With r2SCAN+rVV10, we obtain for amorphous Ge33Se59Te8 (remark: a learned potential made the glass) a vibrational entropy S_vib at 300 K of 4.88 k_B per atom and a zero point energy EZP of 27.6 meV per atom. Calculations on amorphous tin zinc gallium oxide (Zn/(Sn+Zn+Ga) = 0.15, Ga/(Sn+Zn+Ga) = 0.07) with r2SCAN+rVV10 (remark: a learned potential made the glass) yield a vibrational entropy S_vib at 300 K of 2.41 k_B per atom and a zero point energy EZP of 67.8 meV per atom. Calculations on amorphous Si-B-O-N (cation ratio Si:B = 76:24, N/(N+O) = 0.4) with r2SCAN+rVV10 (remark: a learned potential made the glass) yield a vibrational entropy S_vib at 300 K of 1.41 k_B per atom and a zero point energy EZP of 114 meV per atom. Calculations on amorphous Fe73Hf15Si12 with DFT (r2SCAN) (remark: a learned potential made the glass; some cells are partly ordered) yield a vibrational entropy S_vib at 300 K of 3.64 k_B per atom and a zero point energy EZP of 36.8 meV per atom. With r2SCAN+rVV10, we obtain for amorphous B37H32N31 at 2.618 g/cm³ (remark: a learned potential made the glass; the glass is under strong stress) a vibrational entropy S_vib at 300 K of 0.526 k_B per atom and a zero point energy EZP of 202 meV per atom. With r2SCAN+rVV10, we obtain for amorphous zirconium niobium oxide (Nb/(Zr+Nb) = 0.23) (remark: a learned potential made the glass) a vibrational entropy S_vib at 300 K of 2.26 k_B per atom and a zero point energy EZP of 69.4 meV per atom. Calculations on amorphous AlZrBaSiOx (Al:Zr:Ba:Si = 70:12:11:7) with r2SCAN+rVV10 (remark: a learned potential made the glass) yield a vibrational entropy S_vib at 300 K of 1.91 k_B per atom and a zero point energy EZP of 84.8 meV per atom. Calculations on amorphous AlBZrOx (Al:B:Zr = 70:25:5) with r2SCAN+rVV10 (remark: a learned potential made the glass) yield a vibrational entropy S_vib at 300 K of 1.54 k_B per atom and a zero point energy EZP of 100 meV per atom.